Computed values

With HSE06, we obtain for BO₆Sb₃ (P6₃/m, No. 176) an ε_inf of 2.92, a minimum optical phonon frequency at q = 0 of 9 cm⁻¹ and a highest zone-centre phonon wavenumber with the longitudinal-optical (LO) correction of 1364 cm⁻¹.
With r²SCAN and r²SCAN+rVV10, we obtain for Nb2O5 (P21/m) an ε_inf of 4.96, a lattice contribution to the permittivity ε_latt of 15.6, a refractive index n of 2.23, a refractive index anisotropy (Δn) of 0.254, a reflectance in the transparent region below the gap of 0.145 and a clamped-ion polarisability of 11.7 Å³ per formula unit. When Nb2O5 (B, C2/c) is measured, the refractive index is 2.64 (at 632.8 nm).